Calculated properties

r2SCAN+rVV10 predicts that CaIn₂SnBr₆ [R3] has a density of states effective mass for electrons of 1.3 m₀, a CB effective density of states at 300 K of 3.8e+19 cm^-3, an E_CB2 − E_CB1 of 0.51 eV, a mh* of 1.5 m₀, a valence-band density-of-states effective mass of 1.4 m₀ and an effective density of states in the valence band at 300 K of 4.2e+19 cm^-3.
r2SCAN gives Ti₂GeN [R-3m] an a-axis lattice constant of 3.032 Å and a cell parameter along the c axis of 19.52 Å.